Computed values

1. BiTeI (space group P3m1), temperature: 600, bands: hse06, doping: 20: Boltzmann transport at a constant relaxation time (r2SCAN's bands fitted to HSE06's, with spin-orbit coupling) Seebeck coefficient at 600 K and a hole concentration of 10²⁰ cm⁻³ in the constant relaxation time approximation 161 uV/K, transport effective mass of holes for p = 10²⁰ cm⁻³ at 600 K 0.53 mₑ, complexity factor Nv*K* at a hole doping level of 10²⁰ cm⁻³ and T = 600 K 1.6, power factor S²σ at optimal hole doping at 600 K for a relaxation time of 10 fs 20.1 μW/(cm K²), (S²σ)_max for hole doping along the highest-PF axis (CRTA, τ = 10 fs, T = 600 K) 24.5 μW/(cm K²), thermoelectric power factor (PF) anisotropy ratio, best/worst axis, with hole doping optimised for the best axis (T = 600 K) 2.1